Pm$\bar{3}$m HoRh(110)/P$\bar{4}$3m copper tantalum selenide (110)
functional: r²SCAN+rVV10 with HSE06 band edges
remark: this method failed a lab check: a barrier's change between two metals on one substrate; 4f levels left out
electron barrier: 0.74 eV
hole barrier: 1.65 eV

Ag₂SmSi₂ (space group I4/mmm)
functional: r2SCAN meta-GGA
field gradient Vzz (Ag): -3.80 ×10²¹ V/m²
field gradient's asymmetry (Ag): 0.00
field gradient Vzz (Si): 0.71 ×10²¹ V/m²
field gradient's asymmetry (Si): 0.00

ZrGe$_2$CuN (space group P4/mmm)
functional: DFT (PBEsol)
computed band gap: 0.0 eV

CoMn$_2$TiO$_6$ (space group R3)
functional: r²SCAN+U
bulk modulus: 187 GPa

C$_6$H$_5$IN$_2$O$_2$ (space group P$\bar{1}$)
functional: r²SCAN+rVV10
elastic constant (C24): 0.6 GPa
elastic constant (C25): 1.6 GPa
elastic constant (C26): 2.4 GPa
elastic constant (C34): 4.6 GPa
elastic constant (C35): -11.5 GPa
elastic constant (C36): -7.1 GPa

rhombohedral Sb, dilute Ga dopant
functional: r²SCAN+rVV10
remark: it replaces Sb
heat of solution from its element: 0.21 eV
heat of solution at saturation: 0.63 eV
change of volume: -13.0 Å³ per solute atom

ZrIn$_3$ (space group I4/mmm), +2.4% (001) biaxial strain
functional: HSE06 hybrid DFT
lowest optical phonon at the zone centre (negative if imaginary): 74.17 cm⁻¹

C$_{26}$H$_{26}$Cl$_4$P$_2$W (space group P$\bar{1}$)
functional: r²SCAN+rVV10
other spins edge below the valence band top: 0.84 eV
other spins edge above the conduction band bottom: 0.63 eV

C4H14CdCl2N2O5S (space group P21)
functional: r²SCAN+rVV10
elastic constant (C11): 39.3 GPa
elastic constant (C12): 16.6 GPa
elastic constant (C13): 22.6 GPa
elastic constant (C22): 46.6 GPa
elastic constant (C23): 18.1 GPa
elastic constant (C33): 47.2 GPa

ZnTeO$_4$ (space group C2/c)
functional: r2SCAN meta-GGA
vibrational free energy (50 K): 71 meV/atom
vibrational free energy (100 K): 69 meV/atom
vibrational free energy (200 K): 59 meV/atom
vibrational free energy (298 K): 43 meV/atom
vibrational free energy (600 K): -43 meV/atom
vibrational free energy (1000 K): -211 meV/atom

ZnCN$_2$ (space group I$\bar{4}$2d), Er dopant on a Zn site
functional: r²SCAN with HSE06 band edges
zero phonon line (hole capture at charge -1): 3.34 eV
relaxation energy (hole capture at charge -1): 1.09 eV
mean phonon energy (hole capture at charge -1): 93 meV
classical barrier to nonradiative capture (hole capture at charge -1): 1.16 eV
emission peak if radiative (hole capture at charge -1): 2.25 eV
emission width at 300 K (hole capture at charge -1): 0.77 eV

BiAsS$_3$ (space group Pnma)
functional: r²SCAN+rVV10
energy above hull: 49 meV/atom
cohesive energy: 3.23 eV/atom
density: 5.38 g/cm³
formation energy with spin-orbit coupling: -0.202 eV/atom

MgZnPt6 (space group Fm-3m), -2.4% biaxial strain in the (111) plane
functional: HISS
volume: 14 Å³ per atom

Pd$_2$AgZn$_3$ (space group P4/mmm)
functional: r2SCAN meta-GGA
shear modulus: 33.8 GPa
Young's modulus: 93.5 GPa
Poisson ratio: 0.38
density: 9.88 g/cm³
hydrostatic bulk modulus: 134 GPa
universal anisotropy index: 7.2

MgSb$_2$F$_{12}$ (space group C2)
functional: r²SCAN+rVV10
shear modulus: 18.8 GPa
Young's modulus: 46.0 GPa
Poisson ratio: 0.23
density: 4.36 g/cm³
hydrostatic bulk modulus: 27.9 GPa
universal anisotropy index: 0.56

Na$_2$Sc$_2$NpSe$_6$ (space group C2/m)
functional: r²SCAN+rVV10
electron density of states mass: 5.2 m_e
effective density of conduction states at 300 K: 3e+20 per cm³
distance to the next conduction band of its spin: 0.01 eV
hole mass: 5.8 m_e
hole density of states mass: 6.5 m_e
effective density of valence states at 300 K: 4.2e+20 per cm³